Calculated properties

Sc4SnCSb (Cmcm)
functional: r2SCAN
Sc–C nearest-neighbor distance: 2.23 Å
Sc–Sn nearest-neighbor distance: 2.99 Å
Sc–Sb nearest-neighbor distance: 3.00 Å

Gd2GeBr2 (P-3m1)
functional: HSE06
computed bandgap energy: 0.48 eV